First-principles data

SnSiSSe3 [Cm]
functional: rev-vdW-DF2
unit-cell volume: 282.8 Å³
number of formula units Z: 2
volume per atom: 23.56 Å³

hafnium ruthenium nitride HfRu3N4 [C2/m]
functional: PET-MAD-S 1.6 (machine-learned potential)
unit-cell volume: 164.6 Å³
number of atoms in the cell: 16

indium gallium oxide InGaO [P21/c]
functional: r2SCAN
unit-cell volume: 1395 Å³
number of formula units Z: 24
volume per atom: 19.37 Å³

GeSi2 [P3m1]
functional: r2SCAN
cell volume: 250.9 Å³
number of atoms in the cell: 12
volume per atom: 20.91 Å³